Computed values

When chromium at an interstitial site in zinc-blende CdS (space group F-43m) is calculated with r2SCAN with HSE06 band edges (remark: further charges may be stable), the zero-phonon line for electron capture in charge state +2 is 1.06 eV, the structural relaxation energy after a defect of charge +2 captures an electron is 0.44 eV, the ⟨ħω⟩ (e⁻ capture, initial q = +2) is 27 meV, the lower-bound estimate of the Huang–Rhys parameter S for electron trapping in charge state +2 is 16.1, the classical nonradiative multiphonon (NMP) barrier for electron capture in charge state +2 is 0.22 eV and the luminescence peak if a centre of charge +2 captures an electron radiatively is 0.62 eV.